Computed values

formula & space group & method & upper edge divided by lower edge of the lowest-frequency gap in the phonon spectrum computed with a machine-learning force field (1 without a gap) & ZPE (MLIP) [meV per atom] & MLIP vibrational entropy S$_{vib}$ at 298 K [J/(mol K)] \\
\hline
triclinic gold scandium fluoride (AuScF$_{6}$) & No. 2 & a learned potential, harmonic, on a structure that the potential relaxed and DFT didn't & 1 & 53.4 & 222.4 \\